DFT results

## Li3Sn (R-3m, #166)
r2SCAN meta-GGA results
hyperbolic bandwidth: 0.00 eV
CIELAB chroma: 12
L*: 67
colour coordinate a*: 0.00
CIE b*: -12
smallest eigenvalue of the plasma frequency tensor: 4.33 eV